Compound  Space group  Functional  Average QTAIM atomic volume of Ag [Å³]  Average QTAIM atomic volume of Ca [Å³]  Average QTAIM atomic volume of Ir [Å³]  Average QTAIM atomic volume of F [Å³]
CaAg2IrF8  #10  r2SCAN  18.6  12.2  12.7  13.1